{"formula": "NdNi2Al3", "sg": "P6/mmm", "case": "neutral neodymium vacancy, Nd-rich", "xc": "r2SCAN meta-GGA", "unrelaxed formation energy [eV]": 4.91, "change of net moment without 4f moments [μB]": 0.0}
{"formula": "wurtzite-derived Zn3WN4", "case": "CB electrons", "xc": "HSE06 + spin-orbit coupling", "highest power factor over relaxation time (300 K) [×10¹⁰ W/(m K² s)]": 17, "highest power factor over relaxation time (600 K) [×10¹⁰ W/(m K² s)]": 33, "highest power factor over relaxation time (900 K) [×10¹⁰ W/(m K² s)]": 38}
{"formula": "silicon monotelluride", "sg": "Cmc2_1", "xc": "r2SCAN + spin-orbit coupling", "remark": "The undoped crystal's own electrons and holes change the coefficient by 10 μV/K or more up to 10¹⁸ per cm³ at 600 K and up to 10¹⁹ at 900 K, and the second set's often at heavier doping and lower temperature too. Those values, of which some even have their sign reversed, hang on the gap, and on giving electrons and holes the same relaxation time. r2SCAN usually makes a gap too narrow. HSE06 gives these bands a gap of 0.91 eV", "undoped conductivity over relaxation time (c, 300 K) [×10¹⁸ per Ω m s]": 4.9e-05, "undoped conductivity over relaxation time (c, 600 K) [×10¹⁸ per Ω m s]": 0.056, "undoped conductivity over relaxation time (c, 900 K) [×10¹⁸ per Ω m s]": 0.74}
{"formula": "Sc2NiIr5B2", "sg": "P4/mbm", "xc": "r2SCAN meta-GGA", "net moment [μB per atom]": 0.0}
{"formula": "Mg2Cu5Zn5", "sg": "Pmmm", "xc": "r2SCAN meta-GGA", "states at the Fermi level per eV per atom of its element (Cu 3d)": 0.086, "states at the Fermi level per eV per atom of its element (Zn 3d)": 0.007}
{"formula": "La3Al5O12", "sg": "Ia-3d", "case": "nitrogen interstitial defect", "xc": "r2SCAN, against HSE06's band edges", "defect's donor level, below the conduction-band bottom [eV]": 3.38, "defect's acceptor level, above the valence-band top [eV]": 2.94, "defect's deepest level, from the nearer band edge [eV]": 2.26}
{"formula": "NbOCl", "sg": "R3m", "xc": "r2SCAN+rVV10", "volume [Å³ per atom]": 15}
{"formula": "C12H11CdCl2N5O3", "sg": "P-1", "xc": "r2SCAN+rVV10", "elastic constant (C11) [GPa]": 25.7, "elastic constant (C12) [GPa]": 10.0, "elastic constant (C13) [GPa]": 14.8, "elastic constant (C22) [GPa]": 32.2, "elastic constant (C23) [GPa]": 10.3, "elastic constant (C33) [GPa]": 37.5}
{"formula": "Ni3CuAl4", "sg": "P2/m", "xc": "MACE-MPA-0 (machine-learned potential)", "volume [Å³ per atom]": 12}
{"formula": "rocksalt tin monosulfide", "sg": "Fm-3m", "xc": "r2SCAN + spin-orbit coupling", "remark": "The undoped crystal's own electrons and holes change the coefficient by 10 μV/K or more up to 10¹⁹ per cm³ at 300 K, up to 10²⁰ at 600 K and up to 10²⁰ at 900 K, and the second set's often at heavier doping and lower temperature too. Those values, of which some even have their sign reversed, hang on the gap, and on giving electrons and holes the same relaxation time. r2SCAN usually makes a gap too narrow. HSE06 gives these bands a gap of 0.15 eV", "undoped Seebeck coefficient with scattering by density of states (300 K) [μV/K]": -27, "undoped Seebeck coefficient with scattering by density of states (600 K) [μV/K]": 1, "undoped Seebeck coefficient with scattering by density of states (900 K) [μV/K]": 12}
{"formula": "Sr3Co2Ge7", "sg": "Cmmm", "xc": "r2SCAN meta-GGA", "states at the Fermi level per eV per atom of its element (Sr 4d)": 0.27, "states at the Fermi level per eV per atom of its element (Co 3d)": 1.06, "states at the Fermi level per eV per atom of its element (Ge 4s)": 0.064, "states at the Fermi level per eV per atom of its element (Ge 4p)": 0.39}
{"formula": "ScSbF6", "sg": "Pna21", "xc": "r2SCAN meta-GGA", "energy of formation [eV per atom]": -3.4}
{"formula": "La2Ag2Sn", "sg": "P4/mbm", "xc": "r2SCAN meta-GGA", "unscreened plasma energy of free electrons [eV]": 3.18, "least unscreened plasma energy over polarisations [eV]": 2.94, "lowest plasmon [eV]": 11.25, "plasmonic quality −ε1/ε2 at 633 nm": 0.12, "sunlight absorbed by an opaque piece [%]": 43, "daylight through a 10 nm film [%]": 28}
{"formula": "CrTiN", "sg": "P4/nmm", "xc": "r2SCAN meta-GGA", "wavelength (dip in reflectance) [nm]": 740, "reflectance (dip in reflectance) [%]": 43}
{"formula": "pyrite-type platinum diphosphide", "sg": "Pa-3", "case": "(100) slab, outermost layer P, subsurface Pt, from the bulk band edges", "xc": "HSE06 hybrid DFT", "surface ionization energy [eV]": 6.0}
{"formula": "C10H8I2N2O2Pb", "sg": "C2/c", "xc": "r2SCAN+rVV10", "elastic constant (C46) [GPa]": 0.4}
{"formula": "K2Ni3S4", "sg": "Fddd", "case": "holes", "xc": "r2SCAN + spin-orbit coupling", "remark": "The undoped crystal's own electrons and holes change the coefficient by 10 μV/K or more up to 10¹⁸ per cm³ at 600 K and up to 10¹⁹ at 900 K, and the second set's often at heavier doping and lower temperature too. Those values, of which some even have their sign reversed, hang on the gap, and on giving electrons and holes the same relaxation time. r2SCAN usually makes a gap too narrow. HSE06 gives these bands a gap of 2.20 eV", "Seebeck coefficient at 900 K (doping 1e+18 per cm³) [μV/K]": -273, "Seebeck coefficient at 900 K (doping 1e+19 per cm³) [μV/K]": 299, "Seebeck coefficient at 900 K (doping 1e+20 per cm³) [μV/K]": 384, "Seebeck coefficient at 900 K (doping 1e+21 per cm³) [μV/K]": 189}
{"formula": "SrMgAu2", "sg": "R-3m", "xc": "r2SCAN meta-GGA", "remark": "metallic, and in good metals electrons carry most of the heat", "bulk over shear modulus": 2.18, "longitudinal sound speed [km/s]": 3.12, "transverse sound speed [km/s]": 1.66, "mean sound speed [km/s]": 1.86, "Debye temperature [K]": 190, "minimum lattice thermal conductivity [W/(m K)]": 0.42}
{"formula": "Ni0.75Co0.25TiO3", "sg": "R-3", "case": "disordered solid solution", "xc": "r2SCAN+U", "volume [Å³ per atom]": 10}
{"formula": "MnRh4Au", "sg": "P-1", "xc": "PBEsol+DMFT", "largest lasting moment of a d shell in the paramagnet [μB]": 3.551, "largest instantaneous moment of a d shell [μB]": 3.738}
{"formula": "Sc2Ga", "sg": "I4/mmm", "xc": "DFT (PBEsol)", "resistivity times mean free path, ρλ (mean over directions) [10⁻¹⁶ Ω m²]": 16.01, "resistivity times mean free path, ρλ (in the basal plane) [10⁻¹⁶ Ω m²]": 12.90, "Poisson's ratio (Hill average)": 0.239, "longitudinal speed of sound in a polycrystal [km/s]": 5.552, "transverse speed of sound in a polycrystal [km/s]": 3.251, "elastic Debye temperature [K]": 394.5}
{"formula": "kyanite (Al2SiO5)", "case": "nitrogen substituting for oxygen, Wyckoff position 2i (0.26, 0.5, 0.72)", "xc": "r2SCAN with HSE06 band edges", "emission width at 300 K (electron capture at charge 0) [eV]": 0.83}
{"formula": "Cs2I2S5O", "sg": "Cm", "xc": "DFT (PBEsol)", "mean electron mass [electron masses]": 0.22}
{"formula": "MoTeO6", "sg": "R-3", "case": "Tb on Mo's site", "xc": "r2SCAN with HSE06 band edges", "remark": "4f levels left out", "transition level above valence band (+3/+1) [eV]": 1.57, "transition level below conduction band (+3/+1) [eV]": 1.31}